DFT results

r2SCAN+rVV10 run on P42/mmc PtS(110) on Imma NiFe2O4(011) [spinel (111)] finished: ideal work of separation = 1.65 J m⁻², shortest interatomic distance across the interface = 2.09 Å, interface dipole barrier = -0.00842 eV
SCAN+rVV10 run on K2NaI3 (Immm) finished: theoretical lowest direct band-gap energy E_dir = 4.228 eV
DFT-r2SCAN run on TiNbCu2Ge4 (P4mm, tetragonal) finished: average volume of titanium atoms by Bader partitioning = 10.5 Å3, average volume of niobium atoms by Bader partitioning = 14.6 Å3, average volume of copper atoms by Bader partitioning = 12.3 Å3, average volume of germanium atoms by Bader partitioning = 17.5 Å3
DFT-r2SCAN run on La5InSn3 (P63/mcm) finished: average volume of lanthanum atoms by Bader partitioning = 26.6 Å3, average volume of indium atoms by Bader partitioning = 31.3 Å3, average volume of tin atoms by Bader partitioning = 41.8 Å3
vdW-DF3-opt2 run on wolframite-type manganese tungsten oxide (remark: in its own antiferromagnetic order) finished: net spin moment = 0.00 μB/atom
r2SCAN+D3(BJ) run on NaLi2AgHfS4 (P-42m, tetragonal) finished: cell volume per atom = 23.8 Å^3/atom
r2SCAN+rVV10 run on Fd-3m HfMo2(100) on I-42m Cu2HgGeS4(001) (remark: this method failed a lab check: work of separation) finished: ideal work of separation = 3.91 J m⁻²
DFT-HSE06 run on Sr2Hf3S8 (C2/m) finished: theoretical electronic band gap = 2.59 eV
r2SCAN with HSE06 band edges run on ZnGaAsS (R3m, rhombohedral), substitutional carbon impurity at the arsenic site (CAs), at the defect's most favorable μ limit finished: formation energy (E_F = E_g/2) = 1.26 eV
r2SCAN+rVV10 run on Ag2Te2S (C2/m, monoclinic) finished: average volume of silver atoms by Bader partitioning = 21.0 Å3, average volume of tellurium atoms by Bader partitioning = 33.4 Å3, average volume of sulfur atoms by Bader partitioning = 25.0 Å3
HSE06+SOC run on NaBa3TaO6 (R-3c, rhombohedral), conduction electrons finished: Seebeck coefficient α for a doping density of 1e+18/cm³ at 600 K = -678 μV/K, Seebeck coefficient α for a doping density of 1e+19/cm³ at 600 K = -480 μV/K, Seebeck coefficient α for a doping density of 1e+20/cm³ at 600 K = -284 μV/K, Seebeck coefficient α for a doping density of 1e+21/cm³ at 600 K = -101 μV/K
r2SCAN+rVV10 run on Ba2HfTiSe6 (R-3m) finished: bulk resistivity times mean free path along the axis where the product is largest = 613 ×10⁻¹⁶ Ω m²
PET-OMat-S (machine-learned potential) run on Ta2VFe2Co (C2/m, monoclinic) finished: cell volume per atom = 13.3 Å^3/atom
DFT-HSE06 run on ScIrCu (Cmcm) finished: Debye temperature from elastic wave velocities = 294.0 K
DFT-r2SCAN run on Sc2ZrSnN (P4/mmm, tetragonal) finished: Sc-site V_zz = -7.88 ×10²¹ V/m², quadrupole asymmetry parameter for scandium = 0.43, absolute value of eQV_zz/h at the scandium nucleus = 41.9 MHz, highest nuclear quadrupole resonance frequency of scandium = 8.81 MHz, Zr-site V_zz = -17.1 ×10²¹ V/m², quadrupole asymmetry parameter for zirconium = 0.00
DFT-r2SCAN run on SrCu2SiS4 (I222, orthorhombic) finished: average volume of strontium atoms by Bader partitioning = 18.9 Å3, average volume of copper atoms by Bader partitioning = 15.1 Å3, average volume of silicon atoms by Bader partitioning = 5.6 Å3, average volume of sulfur atoms by Bader partitioning = 26.9 Å3